Simulation summary

DFT-HSE06 predicts that PmY2In3Te6 (C2/m) (remark: 4f levels left out) has a calculated E_g^dir of 1.02 eV.
DFT-HSE06 predicts that C24H22Mn3N28 (C2, monoclinic) has a calculated E_g^dir of 1.82 eV.
DFT-HSE06 predicts that RbAgSrCl4 (P21/m) has a calculated E_g^dir of 4.72 eV and a calculated energy gap including spin-orbit interaction of 4.63 eV.
DFT-HSE06 gives F8 Rb3 Tl3 Zn1 (R-3m, rhombohedral) a calculated E_g^dir of 4.84 eV, a calculated energy gap including spin-orbit interaction of 4.63 eV and a calculated smallest direct gap including spin–orbit coupling (SOC) of 4.69 eV.
DFT-HSE06 predicts that c-zirconium(IV) nitride (I-43d, cubic) has a calculated E_g^dir of 1.55 eV. When it is measured, the band gap is 1.6 eV (cubic Th3P4 type, direct; spectroscopy combined with theory, soft X-ray spectroscopy).
DFT-HSE06 gives Ag2 S2 Sn1 Te2 Zn1 (Fmm2, orthorhombic) a calculated E_g^dir of 0.31 eV and a calculated energy gap including spin-orbit interaction of 0.23 eV.
r2SCAN+rVV10 gives K1 Nb1 Se2 (R3m, rhombohedral) a calculated E_g^dir of 1.21 eV.
DFT-HSE06 predicts that Be1 Mg1 Te2 (Pna21, orthorhombic) has a calculated E_g^dir of 3.24 eV, a density of 4.35 g/cm³ and a formation energy with respect to competing phases of 38 meV atom⁻¹.
DFT-HSE06 gives Ta3O7F (Cmmm) a calculated E_g^dir of 4.42 eV, a calculated energy gap including spin-orbit interaction of 3.76 eV and a calculated smallest direct gap including spin–orbit coupling (SOC) of 4.40 eV.
DFT-HSE06 gives Ce3 Cs3 Pu1 Se8 (R-3m, rhombohedral) a calculated E_g^dir of 1.01 eV.
DFT-HSE06 gives Hf1 Na2 Te3 (C2/m, monoclinic) a calculated E_g^dir of 1.76 eV and a calculated energy gap including spin-orbit interaction of 1.24 eV.
DFT-HSE06 predicts that C2H6N4NaO4P (C2/c, monoclinic) has a calculated E_g^dir of 6.47 eV and a calculated energy gap including spin-orbit interaction of 6.47 eV.
DFT-HSE06 gives Ag1 Cl4 In1 (P-42c, tetragonal) a calculated E_g^dir of 3.79 eV and a calculated energy gap including spin-orbit interaction of 3.72 eV.
DFT-HSE06 predicts that WMo2Te2Se4 (P3m1) has a calculated E_g^dir of 0.95 eV, a calculated energy gap including spin-orbit interaction of 0.76 eV and a calculated smallest direct gap including spin–orbit coupling (SOC) of 0.76 eV.
DFT-HSE06 predicts that Ba2 Ge1 O18 Si7 (P1, triclinic) has a calculated E_g^dir of 6.38 eV.
r2SCAN+rVV10 predicts that Na3Ba2SrAs2P (Amm2) has a calculated E_g^dir of 1.37 eV.